{"compound": "ordered In₁.₇₅Al₀.₂₅O₃", "space_group": "P4₂/nmc, No. 137", "method": "r²SCAN", "volume of the conventional unit cell (40 atoms) [Å³]": 508.4}
{"compound": "Nb₂Ru₂CN", "space_group": "Pm, No. 6", "method": "PET-OMat-S (machine-learned potential)", "unit cell volume [Å³]": 74.87, "number of formula units Z": 1}
{"compound": "MgIrF₆", "space_group": "R3̄, No. 148", "method": "r²SCAN", "cell volume V (hexagonal axes) [Å³]": 299.0, "number of atoms in the cell": 24}
{"compound": "Co₄V₂Si₃Ge", "space_group": "Amm2, No. 38", "method": "r²SCAN", "volume of the conventional unit cell [Å³]": 257.2, "number of formula units Z": 2}
{"compound": "NbW2Se2S3Cl", "space_group": "Pm", "method": "HSE06+D3", "unit cell volume [Å³]": 323.5, "number of formula units Z": 2}
{"compound": "Mn₅Fe", "space_group": "P6̄2m, No. 189", "method": "TM", "conventional cell volume (6 atoms) [Å³]": 61.97, "volume per atom [Å³]": 10.33}
{"compound": "Zr₂TiCo₂Si₃", "space_group": "Cmc2₁, No. 36", "method": "GGA-PBEsol", "cell volume V [Å³]": 465.3, "number of atoms in the cell": 32, "volume per atom [Å³]": 14.54}
{"compound": "A15 V₃Sn", "method": "GGA-PBEsol", "unit cell volume [Å³]": 117.6, "number of atoms in the cell": 8}
{"compound": "NbWO4", "space_group": "P21", "method": "r²SCAN", "unit cell volume (12 atoms) [Å³]": 137.4}
{"compound": "Al₃PAsSb", "space_group": "P3m1, No. 156", "method": "r2SCAN+D4", "cell volume (Z = 2) [Å³]": 286.6}
{"compound": "MgIrRuFeC", "space_group": "Pmmm, No. 47", "method": "GGA-PBEsol", "remark": "not the ground state", "unit cell volume [Å³]": 61.58, "number of formula units Z": 1, "volume per atom [Å³]": 12.32}
{"compound": "AlSe2", "space_group": "P-1", "method": "rev-vdW-DF2", "unit-cell volume (6 atoms) [Å³]": 154.6}